compound & space group & functional & cesium electric field gradient (V$_{zz}$) [×10²¹ V/m²] & Cs-site field-gradient asymmetry parameter & Cs quadrupolar coupling magnitude [MHz] & position of the highest-frequency peak in the cesium NQR spectrum [MHz] & oxygen electric field gradient (V$_{zz}$) [×10²¹ V/m²] & O-site field-gradient asymmetry parameter \\
\hline
CsCmO$_2$ & P6$_3$/mmc, no. 194 & r2SCAN & -22.1 & 0.00 & 1.83 & 0.392 & 0.033 & 0.40 \\